First-principles data

* Mg22ScY6 (#160): r²SCAN cell volume V (hexagonal axes) 2177 Å³, number of atoms in the cell 87
* MoVH (#8): PBEsol cell volume V 61.54 Å³, number of atoms in the cell 6
* Sr(SeH)Br (C2/m): r2SCAN+rVV10 cell volume V 466.7 Å³, number of formula units Z 4
* CdCs2SbH (#11): PBEsol cell volume V (Z = 2) 367.9 Å³